Computed values

- ordered Y3GeTe0.5S1.5 (space group C2/m): DFT (r2SCAN) shortest Y–S distance 2.75 angstrom, shortest Y–Ge distance 2.82 angstrom, shortest Y–Te distance 3.03 angstrom
- SrCa3Hf4O12 (space group Pm): DFT (r2SCAN) strongest infrared line wavenumber 239 cm^-1, intensity of the strongest IR band 2203 km/mol, total IR intensity 21741 km/mol, highest polar longitudinal optical phonon frequency 798 cm^-1
- TiNiIrSn (space group I-4m2), at the lattice parameters of TiIrRhSn: DFT (LDA) (remark: doubtful: the average over energy may be far from the value at the Fermi level itself, and can even change the other way) DOS within ~0.2 eV of EF 1.211 states/eV per atom, mean Fermi velocity ⟨vF⟩ 1.396 10⁵ m/s
- VMo2O6(0 0 1) surface (space group P4_2/mnm), terminated by half a plane of VO2, with Mo beneath: DFT (r2SCAN) surface energy 1.59 J/m²
- CaYCu2Ga4 (space group Amm2): DFT (r2SCAN) (remark: metallic, and in good metals electrons carry most of the heat) Wiedemann–Franz electronic thermal conductivity at room temperature 31 W/mK, ratio of bulk to shear moduli (K/G) 1.62, longitudinal wave speed cL 4.86 km s⁻¹, shear wave velocity 2.83 km s⁻¹, average acoustic velocity 3.14 km s⁻¹, Debye temp. 358 K, minimum lattice thermal conductivity κ_min 0.86 W/mK
- Hf3AlN(001) deposited on RbSmSe2(10-14), fit 2: r²SCAN+rVV10 shortest nearest-neighbor distance across the interface 2.51 angstrom, interface dipole potential step ΔV 1.03 eV
- CuBi3O6 (space group P2/m): hybrid DFT (HSE06) theoretical Eg 1.44 eV
- Fe2Co2NiIrGa2 (space group P-4m2): DFT (r2SCAN) magnetic moment at the Fe site 3.18 Bohr magnetons, magnetic moment at the Ni site 0.67 Bohr magnetons, magnetic moment at the Ir site 0.49 Bohr magnetons
- iron thiogallate (space group I-42m): r²SCAN and HSE06 high-frequency relative permittivity 5.52, ionic dielectric constant 2.68, refr. index 2.35, birefringence Δn 0.025, electronic zero-frequency reflectivity R(0) 0.162, high-frequency polarizability α∞ 21.1 Å³ per formula unit
- dihafnium nitride (space group P-3m1): PBEsol with spin–orbit coupling ωp 4.2 eV, rms Fermi velocity 0.33 ×10⁶ m/s, logarithmic moment ωln of the Eliashberg function 17 meV, α²F(ω)/ω-weighted RMS phonon energy 28 meV, product λ⟨ω²⟩ of electron-phonon coupling strength and mean-square phonon energy 490 meV², λ-weighted median phonon energy 15 meV
- Sm2Te(0001) surface (space group R-3m): the study of adsorption in HSE06 (starting from r²SCAN's structures) O adsorption energy (HSE06) -3.63 eV, S adsorption energy (HSE06) -4.33 eV, E_ads(O) − E_ads(S) (HSE06) 0.705 eV
- ordered Ti2Mo0.5W0.5Al3 (space group C2/m), uniaxial [010] strain of -0.8%: EAM (force field) cell volume per atom 17.4 Å³ per atom
- NdNi2Sn2 (space group I4/mmm): DFT (r2SCAN) 5d orbital population per Nd atom (occupied states) 2.2, band center ε_5d − EF of occupied Nd states -2.13 eV, 3d orbital population per Ni atom (occupied states) 9.0, band center ε_3d − EF of occupied Ni states -1.67 eV, 5s orbital population per Sn atom (occupied states) 1.4, band center ε_5s − EF of occupied Sn states -7.92 eV
- CaCu6Ga4 (space group P-6m2): DFT (r2SCAN) ρλ figure of merit along the worst transport axis 13.7 ×10⁻¹⁶ Ω m²
- Ni3PtCu3 (space group R3m): DFT (PBEsol) formation energy per atom 0.03 eV per atom
- SmAuGe (space group P6_3mc): DFT (r2SCAN) ⟨V_Bader⟩(Sm) 18.5 Å^3, ⟨V_Bader⟩(Au) 25.7 Å^3, ⟨V_Bader⟩(Ge) 21.4 Å^3
- FrZnAmSe3 (space group Cmcm): r²SCAN+rVV10 Js 0.37 T, spin polarisation at the Fermi level 100 %
- ordered MgSe0.8Te0.2 (space group R3m): r²SCAN+rVV10 formation energy per atom -1.35 eV per atom
- MnCo3Ga2 (space group P-3m1), at 3 GPa: OFR2 net spin moment 0.78 μ_B/atom
- ordered Sc0.25Ga0.75N (space group Cm): r²SCAN shifted to the HSE06 gap energy at which direct absorption first reaches 1 per micrometre 3.48 eV, theoretical E_onset − Eg 0.09 eV, energy at which direct absorption first reaches 10 per micrometre 4.38 eV, α_direct at λ = 589 nm 0.00 per μm, maximum theoretical PV efficiency for a 0.5-micrometer-thick absorber (direct absorption only) 1.3 %
- NiNp3O10 (space group P-1): r²SCAN shifted to the HSE06 gap long-wavelength refractive index 2.27, high-frequency relative permittivity 5.16, n(589 nm) 2.40, double refraction at long wavelengths 0.239, optical birefringence at 589 nm 0.312, Abbe's number 12
- orthorhombic perovskite BaTiO3(010)/In2Se3(10-10) heterointerface: r²SCAN+rVV10 with HSE06 band edges valence band step from In2Se3 to BaTiO3 -1.90 eV, conduction band step from In2Se3 to BaTiO3 -0.250 eV
- Ca2CoScO6 (space group P2_1/c): hybrid DFT (HSE06) maximum magnitude of the atomic-sphere moment μ(Co) 1.78 Bohr magnetons
- L21 NdAg2In: DFT (r2SCAN) root-mean-square displacement of Nd along one axis at 0 K 0.038 angstrom, root-mean-square displacement of Ag along one axis at 0 K 0.049 angstrom, root-mean-square displacement of In along one axis at 0 K 0.041 angstrom